Computed values

1. Pd$_{2}$Ni$_{2}$Ti$_{2}$ZrAs$_{4}$ in Pm: r2SCAN with spin–orbit coupling (remark: The undoped crystal's own electrons and holes change the coefficient by 10 μV/K or more up to 10²⁰ per cm³ at 300 K, up to 10²¹ at 600 K and up to 10²¹ at 900 K, and the second set's often at heavier doping and lower temperature too. Those values, of which some even have their sign reversed, hang on the overlap, and on giving electrons and holes the same relaxation time. r2SCAN can close a real gap) σ/τ (undoped, 300 K) 18 ×10¹⁸ per Ω m s, σ/τ (undoped, 600 K) 22 ×10¹⁸ per Ω m s, σ/τ (undoped, 900 K) 26 ×10¹⁸ per Ω m s
2. TiAl$_{2}$MgO$_{6}$ in R3, lithium incorporated on the magnesium sublattice (Li$_\text{Mg}$): r2SCAN with HSE06 band edges (remark: further charges may be stable) unpaired electron count at charge 0 1, unpaired electron count at charge -1 0.00
3. Ca2MgZn3 in R-3m: DFT-r2SCAN occupation n_3d per Zn atom 10, E$_{F}$-referenced center of mass of the occupied Zn 3d partial DOS -7.24 eV
4. TlHg$_{2}$F in Pmmn: r2SCAN+rVV10 effective mass of holes in the c direction 0.38 m0, a-axis hole effective mass 0.51 m0, hole effective mass along b 2.4 m0
5. Cr$_{4}$FeMgO$_{8}$ in Cm, temperature: 600 K: r2SCAN+U frequency below which phonons contribute 50% of κ$_{L}$ 70 cm⁻¹, frequency below which phonons contribute 90% of κ$_{L}$ 243 cm⁻¹
6. Ga$_{7}$Pd$_{2}$Sc$_{3}$ in Cmmm: DFT-r2SCAN R(450 nm) 55 %, R(550 nm) 57 %, R(633 nm) 56 %, R(650 nm) 57 %
7. ZnCuV in Cmme: DFT-r2SCAN absorption cross section per particle volume (C$_{abs}$/V) for a small sphere immersed in water, 400 to 700 nm 13 μm²/μm³, absorption cross section per particle volume (C$_{abs}$/V) for a small sphere immersed in water, 700 to 1350 nm 4.3 μm²/μm³
8. AgCaAs in P$\bar{6}$2m: r2SCAN with spin–orbit coupling (remark: The undoped crystal's own electrons and holes change the coefficient by 10 μV/K or more up to 10¹⁸ per cm³ at 300 K, up to 10¹⁹ at 600 K and up to 10¹⁹ at 900 K, and the second set's often at heavier doping and lower temperature too. Those values hang on the gap, and on giving electrons and holes the same relaxation time. r2SCAN usually makes a gap too narrow. HSE06 gives these bands a gap of 0.07 eV) thermoelectric power of the undoped crystal at 300 K with density-of-states scattering 23 μV/K, thermoelectric power of the undoped crystal at 600 K with density-of-states scattering -2 μV/K, thermoelectric power of the undoped crystal at 900 K with density-of-states scattering -11 μV/K